crystal; space group; functional; remark; result
V3Si2O8; Cmce; HSE06; -; total magnetic moment 0.00 μB per formula unit
TeO3; P41212; r2SCAN; -; total spin moment 0.00 μB per formula unit
B2O3-II; -; HSEsol; -; net moment per formula unit 0.00 μB
rhombohedral V-In-Ga compound VInGa3; R-3m; PBEsol; another spin order may be lower; net magnetic moment 0.62 μB/formula unit
tetragonal C2Ce; I4/mmm; r2SCAN; -; magnetic moment 0.00 μB/formula unit
monoclinic FeLaMgNiO6; Pc; r2SCAN+U; -; magnetic moment 5.0 μB/formula unit
tetragonal hafnium gallium aluminum silicide HfGaAlSi; I-4m2; r2SCAN; -; total magnetic moment per formula unit 0.00 μB
Co4ZnGa5; P4/mmm; r2SCAN; -; magnetic moment 0.00 μB/formula unit
UAsTe; I4/mmm; r2SCAN; -; magnetic moment per formula unit 0.00 μB
Rb2CaSnO4; Pbcm; r2SCAN+rVV10; -; magnetic moment 0.00 μB/formula unit
tetragonal strontium calcium ruthenium oxide SrCaRuO4; I4mm; r2SCAN; -; total magnetic moment per formula unit 2.00 μ_B
orthorhombic sodium bismuth selenide NaBiSe2; Fdd2; r2SCAN+rVV10; -; total magnetic moment per formula unit 0.00 μ_B
orthorhombic niobium boride Nb7B2; Pmmn; r2SCAN; -; magnetic moment 0.00 μB per formula unit
monoclinic lead protactinium chloride Pb2PaCl8; C2/m; r2SCAN+rVV10; -; total magnetic moment 1.00 μB per formula unit
hexagonal sodium strontium antimonide NaSrSb; P-62m; r2SCAN+rVV10; -; net magnetic moment 0.00 μB per formula unit
monoclinic FO4RuSr; C2/m; HISS; other calculations of this phase find no net moment; magnetic moment 1.00 μB per formula unit